At the r2SCAN level, CaLu2O4 (Fd-3m) shows a conventional cell volume of 837.5 Å³, a number of atoms in the cell of 56 and a volume per atom of 14.95 Å³.
At the r2SCAN+rVV10 level, Sb4Te3Se3 (R3m) shows a volume of the unit cell (hexagonal axes) of 901.2 Å³, a number of formula units Z of 3 and a volume per atom of 30.04 Å³.
At the r2SCAN level, MnOs4Ti2V (I4/mmm, No. 139) shows a unit cell volume of 225.0 Å³ and a number of formula units Z of 2.
According to PBEsol, Al2As2GaSb (Imm2, No. 44) has a unit-cell volume of 297.2 Å³ and a number of formula units Z of 2.
At the PBEsol level, AgCuV3 (Fmm2, No. 42) (remark: doubtful: it relaxed to a cell whose proportions differ from the given one's by over 8%) shows a unit-cell volume (20 atoms) of 267.6 Å³.
According to MACE-MPA-0 (machine-learned potential), chromic sulfide (Cr2S3) (R-3, No. 148) has a volume of the unit cell (hexagonal axes) of 540.8 Å³, a number of formula units Z of 6 and a volume per atom of 18.03 Å³.
At the PBEsol level, Ba2CuSi3 (Fmmm, No. 69) shows a cell volume V (48 atoms) of 1167 Å³.
According to HSE06, LiCuF2 (R-3m) has a cell volume V (hexagonal axes) of 130.4 Å³, a number of formula units Z of 3 and a volume per atom of 10.87 Å³.